Within r2SCAN+U, Li4Mn3V(PO4)4 [Pm] is found to have a mean spins with what they induce (V) of 3 μB. Within r2SCAN+SOC, Sn5GeSi3C [Cm, monoclinic] (pressurized to 0.5 GPa) is found to have a density of states within about 0.2 eV of the Fermi level of 0.046 states/eV per atom. BaNd2ZnO5 [I4/mcm, tetragonal] was studied in B3LYP, where its lattice constant a equals 6.847 Å and its lattice constant c equals 11.690 Å. When BaNd2ZnO5 (I4/mcm) is measured, a = 6.747, c = 11.537 Å. Within r2SCAN+rVV10, Ba4P2O [I4mm, tetragonal] is found to have a field gradient Vzz (O) of 3.69 ×10²¹ V/m², a field gradient's asymmetry (O) of 0.00, a quadrupole coupling size (O) of 2.28 MHz and a highest NQR line (O) of 0.685 MHz.